formula	space group	method	remark	result
CdCuTiSe<sub>4</sub>	No. 82	r2SCAN	-	cell volume V 365.6 Å³; number of formula units Z 2
SrLaTa<sub>2</sub>N<sub>5</sub>	No. 123	PBEsol	-	unit-cell volume (Z = 1) 127.7 Å³
NbWSi<sub>4</sub>	No. 12	PBE	-	unit cell volume (Z = 2) 170.9 Å³
LiThCuP<sub>2</sub>	No. 156	r2SCAN	-	unit-cell volume 94.85 Å³; number of formula units Z 1
CrIrPd<sub>6</sub>	No. 123	r2SCAN	doubtful	unit cell volume 118.2 Å³; number of atoms in the cell 8
In<sub>3</sub>BN<sub>4</sub>	No. 8	GFN1-xTB (tight binding)	-	unit cell volume 229.0 Å³; number of atoms in the cell 16; volume per atom 14.31 Å³
CrNi2Ga	P4/mmm	PBEsol	-	unit cell volume (Z = 1) 47.17 Å³
Au3In	Pmmn	r2SCAN	-	unit cell volume (8 atoms) 147.3 Å³; volume per atom 18.41 Å³